We ran r²SCAN on a dilute Ga solute in Sc5Ge4 (space group Pnma) (remark: it replaces Ge; with a chemical potential of -0.87 eV for the replaced atom) and found that its dissolution energy from the elemental solute is -0.27 eV.

We ran r²SCAN on Y2OS (space group P4/nmm, no. 129) and found that its Y-4d N(EF) per eV per Y atom is 0.17, its O-2p N(EF) per eV per O atom is 0.033 and its S-3p N(EF) per eV per S atom is 0.008.